Rb2KF6 [Pm] by DFT (r2SCAN) => V/N 19.9 Å3/atom
CaCdSiO<sub>4</sub> [Pnma] by hybrid DFT (HSE06) => theoretical E<sub>g</sub>^dir 4.22 eV, theoretical fundamental gap including spin–orbit effects 4.22 eV